DFT results

[r2SCAN meta-GGA] CeFeCo in Imma: cell volume (Z = 4) = 191.3 Å³
[HSE06 hybrid DFT] MoPt2Au in P4/mmm: cell volume V (4 atoms) = 62.64 Å³
[MS1] AlB2-type ZrB2: volume of the conventional unit cell (3 atoms) = 30.72 Å³
[r2SCAN meta-GGA] La3Pd4Al4 in Immm: conventional cell volume (Z = 2) = 455.0 Å³
[r2SCAN+D3(BJ)] TaNbV10 in C2/m: cell volume = 331.4 Å³, number of formula units Z = 2
[MACE-MPA-0 (machine-learned potential)] V4AlC3 MAX phase in P63/mmc: unit cell volume (Z = 2) = 166.6 Å³, volume per atom = 10.41 Å³
[DFT (PBE)] K2SiH6 in Fm-3m: cell volume (Z = 4) = 485.6 Å³
[PBE+U] GdAg6In6 in C2/m: unit-cell volume (Z = 2) = 560.8 Å³
[r2SCAN meta-GGA] BaSrScNbO6 in R3: unit cell volume (hexagonal axes, Z = 3) = 408.9 Å³
[DFT-LDA] Hg3Cd5S7Se in P3m1: cell volume (16 atoms) = 396.3 Å³
[PET-MAD-S 1.6 (machine-learned potential)] Na2InSbIBr5 in P1: unit cell volume = 344.9 Å³, number of atoms in the cell = 10
[MACE-MPA-0 (machine-learned potential)] Ag2ZnGa in Cmmm: cell volume (Z = 2) = 135.1 Å³
[DFT-LDA] Sr2AlAsO6 in Fm-3m: volume of the unit cell (40 atoms) = 422.6 Å³, volume per atom = 10.57 Å³
[PET-OMat-S+D3(BJ) (machine-learned potential)] TiSi2O6 in C222: cell volume (18 atoms) = 284.4 Å³
[SCAN] MgNi in P4/mmm: conventional cell volume (Z = 1) = 26.78 Å³, volume per atom = 13.39 Å³
[DFT (PBE)] AuYTe2 in R3m: unit cell volume (hexagonal axes) = 446.4 Å³, number of formula units Z = 3
[HSE06 hybrid DFT] Ba2Fe3O6(O2) in I222: volume of the conventional unit cell (52 atoms) = 974.5 Å³
[DFT-LDA] Hf2CGe in R3m: unit cell volume (hexagonal axes, Z = 3) = 182.5 Å³
[DFT (PBEsol)] Cr4Ga in I4/m: unit cell volume (Z = 2) = 116.3 Å³
[r2SCAN meta-GGA] CsKTa2O6 in C2/m: volume of the unit cell (40 atoms) = 668.8 Å³
[r2SCAN meta-GGA] Cu2CdGeS3Se in Cm: unit cell volume = 328.8 Å³, number of atoms in the cell = 16
[DFT (PBEsol)] AuLaO2 in R-3m: unit cell volume (hexagonal axes, 12 atoms) = 227.9 Å³, volume per atom = 18.99 Å³
[r2SCAN meta-GGA] MgZnS2 in Pna21: unit-cell volume (16 atoms) = 338.1 Å³, volume per atom = 21.13 Å³
[MACE-MPA-0 (machine-learned potential)] CoNiSi2 in P21: cell volume = 87.36 Å³, number of atoms in the cell = 8
[r2SCAN meta-GGA] Mg3Rh3Ga in Cmmm: unit-cell volume (28 atoms) = 454.2 Å³, volume per atom = 16.22 Å³
[r2SCAN meta-GGA] Hf2Ti2PdCu in Cmmm: unit cell volume (12 atoms) = 208.2 Å³, volume per atom = 17.35 Å³
[r2SCAN+rVV10] Sc3As2S in Immm: cell volume V = 232.9 Å³, number of formula units Z = 2, volume per atom = 19.41 Å³
[DFT (PBEsol)] Na2ScInI6 in R3: volume of the unit cell (hexagonal axes) = 1141 Å³, number of atoms in the cell = 30
[DFT (PBEsol)] Ga7PSb6 in I-4m2: volume of the conventional unit cell = 762.0 Å³, number of formula units Z = 2
[r2SCAN meta-GGA] LaYbO3 in Pnma: unit cell volume = 295.0 Å³, number of formula units Z = 4, volume per atom = 14.75 Å³
[SCAN] ordered Si0.5Ge0.5O2 in Cmmm: unit cell volume (12 atoms) = 102.9 Å³
[r2SCAN+rVV10] YAg3PdO4 in Pnma: volume of the unit cell = 526.7 Å³, number of atoms in the cell = 36, volume per atom = 14.63 Å³